* Heusler ScPd₂Al(110) surface (Fm3̄m), 6.7 Å film: r2SCAN+SOC electron work function 4.1 eV
* hexagonal Ta₂Co₃Si(101̄0) surface (P6₃/mmc), 8.3 Å film: GGA-PBEsol electron work function 4.6 eV
* orthorhombic Co₂Be(013) surface (Pnma): r2SCAN meta-GGA electron work function 5.1 eV
* AlB2-type zirconium boride(0001) surface, terminated by 2 B over Zr: r2SCAN meta-GGA electron work function 6.1 eV [expt.: work function = 4.58 eV (single crystal, (0001) face)]
* orthorhombic CaAg₁₀Al₂(001) surface (Immm): r2SCAN meta-GGA electron work function 3.9 eV
* TiW2AlC2 (P63/mmc), (10-11) surface, ending in W over C, Al (out of AlC), W, Ti, W, C (out of AlC) and C: r2SCAN meta-GGA electron work function 4.0 eV
* La2Ni4GaSb3 (P-4m2), (112) surface, ending in NiSb over La2Ni2GaSb: r2SCAN meta-GGA electron work function 3.9 eV
* hexagonal MgZrSe₂(112̄0) surface (P6₃/mmc), 9.3 Å film: r2SCAN meta-GGA electron work function 3.6 eV
* monoclinic Sc₆GeTe₃Se₂(101̄) surface (C2/m), terminated by Sc over 2 Sc: r2SCAN meta-GGA electron work function 3.4 eV
* Hf3TiAs4 (P3m1), (11-20) surface, 9.3 Å film: SOGGA electron work function 4.0 eV
* orthorhombic IrIn₂(010) surface (Fddd), terminated by In over Ir₂In₂: r2SCAN meta-GGA electron work function 4.4 eV
* Ti6IrZn (Pm-3), (210) surface: r2SCAN meta-GGA electron work function 4.0 eV
* tetragonal Ba₇Bi₃O₂(001) surface (I4/mmm), terminated by Ba₂O over Bi: r2SCAN+rVV10 electron work function 3.0 eV
* orthorhombic Ra₂PdO₃(001) surface (Immm), 6.7 Å film: GGA-PBEsol electron work function 2.1 eV
* YAu4Zn3 (R-3m), (10-10) surface, 5.1 Å film: N12 electron work function 3.8 eV
* B2 ScAg(100) surface, terminated by Sc over Ag: r2SCAN meta-GGA electron work function 3.4 eV